Computed values

Formula, Space group, System, Method, DMFT resistivity at 600 K [μΩ·cm]
Fe6Ga2B, "Fm-3m, cubic", "double counting: fixed, bands: r2scan, kelvin: 600", "r2SCAN+DMFT at 600 K with a fixed double counting, paramagnetic, with an assumed rate for phonons", 110
LaFe4Al8, "I4/mmm, tetragonal", -, "r2SCAN+DMFT at 600 K with a fixed double counting, paramagnetic, with an assumed rate for phonons", 123